Computed values

the RPA on the spins' coupling (on r2SCAN+U's orbitals) run on triclinic NiAsO3 in P1, No. 1 finished: FM stabilisation energy in the random-phase approximation (RPA) = -6 meV per magnetic atom